Simulation summary

With r2SCAN + SOC, we obtain for HgIn4As4Se (R3m, rhombohedral) (remark: The undoped crystal's own electrons and holes change the coefficient by 10 μV/K or more up to 10¹⁹ per cm³ at 300 K, up to 10¹⁹ at 600 K and up to 10²⁰ at 900 K, and the second set's often at heavier doping and lower temperature too. Those values, of which some even have their sign reversed, hang on the gap, and on giving electrons and holes the same relaxation time. r2SCAN can close a real gap) a σ/τ at zero doping and T = 300 K of 0.36 ×10¹⁸ per Ω m s, a σ/τ at zero doping and T = 600 K of 1.1 ×10¹⁸ per Ω m s and a σ/τ at zero doping and T = 900 K of 2.0 ×10¹⁸ per Ω m s.